## Nb4GaC2As (space group P-6m2, #187)
PET-OMAD-S (machine-learned potential) results
remark: without LO-TO splitting
ω_max(Γ): 626 cm⁻¹

## Ca2TiO(PO4)2 (space group Cc, #9)
DFT-r2SCAN results
remark: without LO-TO splitting
ω_max(Γ): 1148 cm⁻¹

## GePN3 (space group P2_1, #4)
DFT-r2SCAN results
remark: without LO-TO splitting
ω_max(Γ): 1233 cm⁻¹

## Cs2AlBr5 (space group P4/mmm)
DFT-HSE06 results
remark: without LO-TO splitting
ω_max(Γ): 314 cm⁻¹

## Mg3Au2Cu (space group Cmmm, #65)
DFT-PBEsol results
remark: without LO-TO splitting
ω_max(Γ): 285 cm⁻¹

## MgLa3N (space group Pmmm, #47)
DFT-PBEsol results
remark: without LO-TO splitting
ω_max(Γ): 331 cm⁻¹

## Bi24V2O41 (space group P222, #16)
DFT-r2SCAN results
remark: without LO-TO splitting
ω_max(Γ): 819 cm⁻¹

## Al2Ga2P2AsSb (space group Pmm2, #25)
HISS results
remark: without LO-TO splitting
ω_max(Γ): 428 cm⁻¹

## SbSO (space group I4/mmm, #139), +2% strain along [110], no Poisson relaxation
DFT-PBEsol results
remark: without LO-TO splitting
ω_max(Γ): 504 cm⁻¹

## Sr2CuS3 (space group Immm)
DFT-PBEsol results
remark: without LO-TO splitting
ω_max(Γ): 332 cm⁻¹

## La3Pd4Ge4 (space group Immm)
DFT-r2SCAN results
remark: without LO-TO splitting
ω_max(Γ): 226 cm⁻¹

## Li2TaNbO6 (space group Amm2, #38)
DFT-r2SCAN results
remark: without LO-TO splitting
ω_max(Γ): 889 cm⁻¹